DFT results

RhAt₃ [C2/m, #12] | r2SCAN+rVV10 | hole density-of-states effective mass 2.8 m₀ | VB effective density of states at 300 K 1.2e+20 per cm³ | energy offset between the first and second valence bands 0.03 eV
Li2C6H4O8S2·2H2O [P-1] | r2SCAN+rVV10 | hole density-of-states effective mass 12 m₀ | VB effective density of states at 300 K 1e+21 per cm³ | energy offset between the first and second valence bands 1.08 eV
HfTiN₂Br₂ [Pmm2, #25] | r2SCAN+rVV10 | hole density-of-states effective mass 1.3 m₀ | VB effective density of states at 300 K 3.5e+19 per cm³ | energy offset between the first and second valence bands 0.38 eV
C₇H₈O₉PbS [P1̄, #2] | r2SCAN+rVV10 | hole density-of-states effective mass 10 m₀ | VB effective density of states at 300 K 8.3e+20 per cm³ | energy offset between the first and second valence bands 0.03 eV